r2SCAN+U run on PuInK₂Br₆ (No. 14) finished: per-atom electron population of the occupied Pu(5f) states = 5.3, centroid of the occupied Pu 5f PDOS (E_VBM = 0) = -1.00 eV, per-atom electron population of the occupied Br(4p) states = 5.5, centroid of the occupied Br 4p PDOS (E_VBM = 0) = -2.43 eV
r2SCAN+rVV10 run on Cu₂SeBr₃ (No. 12) finished: per-atom electron population of the occupied Cu(3d) states = 9.6, centroid of the occupied Cu 3d PDOS (EF = 0) = -1.92 eV, per-atom electron population of the occupied Se(4p) states = 4.1, centroid of the occupied Se 4p PDOS (EF = 0) = -3.92 eV, per-atom electron population of the occupied Br(4p) states = 5.4, centroid of the occupied Br 4p PDOS (EF = 0) = -2.77 eV
r2SCAN+rVV10 run on Cs₄US₈C₈N₈ (No. 85) finished: per-atom electron population of the occupied Cs(5p) states = 6.0, centroid of the occupied Cs 5p PDOS (E_VBM = 0) = -8.31 eV, per-atom electron population of the occupied U(6d) states = 1.7, centroid of the occupied U 6d PDOS (E_VBM = 0) = -6.13 eV, per-atom electron population of the occupied U(5f) states = 2.7, centroid of the occupied U 5f PDOS (E_VBM = 0) = -0.86 eV
r2SCAN+rVV10 run on C₆H₁₄N₂ (No. 14) finished: per-atom electron population of the occupied C(2p) states = 3.0, centroid of the occupied C 2p PDOS (E_VBM = 0) = -5.53 eV, per-atom electron population of the occupied H(1s) states = 0.7, centroid of the occupied H 1s PDOS (E_VBM = 0) = -5.48 eV, per-atom electron population of the occupied N(2p) states = 3.4, centroid of the occupied N 2p PDOS (E_VBM = 0) = -3.95 eV
DFT-r2SCAN run on DyFeGe2 (P21/m) finished: per-atom electron population of the occupied Ge(4p) states = 2.9, centroid of the occupied Ge 4p PDOS (EF = 0) = -3.46 eV
r2SCAN+rVV10 run on ThAcTe₆ (No. 38) finished: per-atom electron population of the occupied Te(5s) states = 1.8, centroid of the occupied Te 5s PDOS (EF = 0) = -11.32 eV, per-atom electron population of the occupied Te(5p) states = 4.2, centroid of the occupied Te 5p PDOS (EF = 0) = -2.99 eV
DFT-r2SCAN run on Pt₈Y₃Ca (No. 156) finished: per-atom electron population of the occupied Y(4d) states = 2.0, centroid of the occupied Y 4d PDOS (EF = 0) = -3.08 eV, per-atom electron population of the occupied Pt(5d) states = 9.0, centroid of the occupied Pt 5d PDOS (EF = 0) = -3.52 eV
r2SCAN+rVV10 run on Rh3Au2Bi8 (Cmmm) finished: per-atom electron population of the occupied Bi(6p) states = 3.1, centroid of the occupied Bi 6p PDOS (EF = 0) = -3.40 eV
DFT-r2SCAN run on Mg4ZrPt15 (P4/mmm) finished: per-atom electron population of the occupied Zr(4d) states = 3.0, centroid of the occupied Zr 4d PDOS (EF = 0) = -3.66 eV, per-atom electron population of the occupied Pt(5d) states = 9.0, centroid of the occupied Pt 5d PDOS (EF = 0) = -3.35 eV
r2SCAN+rVV10 run on Ti₃TeSe₆ (No. 164) finished: per-atom electron population of the occupied Ti(3d) states = 2.7, centroid of the occupied Ti 3d PDOS (EF = 0) = -2.94 eV, per-atom electron population of the occupied Te(5s) states = 2.0, centroid of the occupied Te 5s PDOS (EF = 0) = -10.50 eV, per-atom electron population of the occupied Te(5p) states = 4.0, centroid of the occupied Te 5p PDOS (EF = 0) = -1.78 eV
DFT-r2SCAN run on Ga₃IrSc₃Ge₂ (No. 189) finished: per-atom electron population of the occupied Sc(3d) states = 1.9, centroid of the occupied Sc 3d PDOS (EF = 0) = -2.55 eV, per-atom electron population of the occupied Ir(5d) states = 8.0, centroid of the occupied Ir 5d PDOS (EF = 0) = -3.42 eV, per-atom electron population of the occupied Ga(4s) states = 1.1, centroid of the occupied Ga 4s PDOS (EF = 0) = -7.67 eV
DFT-r2SCAN run on Al₂Fe₇Y₃ (No. 166) finished: per-atom electron population of the occupied Y(4d) states = 2.3, centroid of the occupied Y 4d PDOS (EF = 0) = -1.82 eV, per-atom electron population of the occupied Fe(3d) states = 6.7, centroid of the occupied Fe 3d PDOS (EF = 0) = -2.24 eV, per-atom electron population of the occupied Al(3p) states = 2.5, centroid of the occupied Al 3p PDOS (EF = 0) = -2.93 eV